Simulation summary

HfZr<sub>3</sub>N<sub>4</sub> (C2/m, monoclinic) / SevenNet-l3i5 (machine-learned potential) / unit-cell volume 194.2 Å³ / number of formula units Z 2
CsY2H7 (Cmmm) / LDA / volume of the unit cell 316.1 Å³ / number of formula units Z 2 / volume per atom 15.81 Å³